Computed values

FeCoAs (P-62m, #189)
functional: r2SCAN meta-GGA
volume of the unit cell: 112.1 Å³
number of atoms in the cell: 9
volume per atom: 12.46 Å³

NaCuZnSnSe4 (I-4, #82)
functional: SOGGA
volume of the unit cell (16 atoms): 400.5 Å³

Sc4Y4As4BiSb3 (R3m)
functional: r2SCAN meta-GGA
volume of the unit cell (hexagonal axes): 1209 Å³
number of atoms in the cell: 48
volume per atom: 25.18 Å³

Be2GeSiAs2P2 (P1, #1)
functional: OFR2
volume of the unit cell (8 atoms): 144.5 Å³
volume per atom: 18.06 Å³

Ca2OS (R-3m, #166)
functional: MACE-MPA-0 (machine-learned potential)
volume of the unit cell (hexagonal axes): 219.6 Å³
number of atoms in the cell: 12

Mn2Pd3Ni5 (P4/mmm, #123)
functional: DFT (PBEsol)
volume of the unit cell: 122.0 Å³
number of formula units Z: 1

YCl3 (C2/m, #12)
functional: rev-vdW-DF2
volume of the unit cell (Z = 4): 481.9 Å³

WMo (Cmme, #67)
functional: DFT (PBEsol)
volume of the unit cell: 124.3 Å³
number of formula units Z: 4
volume per atom: 15.54 Å³

cubic BaZrO3
functional: DFT (PBEsol)
volume of the unit cell: 73.01 Å³
number of atoms in the cell: 5

Ba2ZnPBi (Cmc21, #36)
functional: PET-OMat-S (machine-learned potential)
volume of the unit cell (20 atoms): 675.8 Å³
volume per atom: 33.79 Å³

Be(OH)2 (Cmc21, #36)
functional: r2SCAN+rVV10
volume of the unit cell (Z = 4): 137.2 Å³

TlVOBr3Cl (P1)
functional: rVV10
volume of the unit cell (Z = 1): 175.8 Å³